Within r²SCAN+D3(BJ), monoclinic Sn3S2Se4 (Cm) is found to have a unit cell volume (Z = 2) of 454.1 Å³ and a volume per atom of 25.23 Å³. Within PET-OMat-S (machine-learned potential), tetragonal ordered PtAl0.5Ga0.5 (P4/mmm) is found to have a unit cell volume (4 atoms) of 60.13 Å³. Within r2SCAN, orthorhombic Sc3Co3Al (Cmcm) is found to have a unit cell volume (Z = 4) of 452.2 Å³ and a volume per atom of 16.15 Å³. monoclinic lanthanum pentaphosphide (LaP5) (P21/m) was studied in r2SCAN, where its unit cell volume equals 265.7 Å³, its number of atoms in the cell equals 12 and its volume per atom equals 22.14 Å³. monoclinic ReH2Br6 (P21/c) was studied in r²SCAN+rVV10, where its unit cell volume equals 438.8 Å³ and its number of formula units Z equals 2. Within r²SCAN+rVV10, cubic Laves phase HfCr2 is found to have a unit cell volume (Z = 8) of 348.2 Å³ and a volume per atom of 14.51 Å³. Within HSEsol, orthorhombic tetraindium triselenide (In4Se3) (Pnnm) is found to have a unit cell volume of 762.7 Å³ and a number of formula units Z of 4. Within PBEsol, orthorhombic Cs3H2F (Cmcm) is found to have a unit cell volume of 691.8 Å³, a number of atoms in the cell of 24 and a volume per atom of 28.82 Å³.